Computed values

r²SCAN+rVV10 gives the (4 0 1) face of monoclinic TaWTe4 [Cm, #8] (top layer Te (out of TaTe), then W (out of WTe) and Te and, on the other side, top layer Te (out of WTe), then Ta (out of TaTe) and Te) a mean surface energy of 0.42 J/m² and a mean tensile surface stress averaged over directions of 0.9 N/m.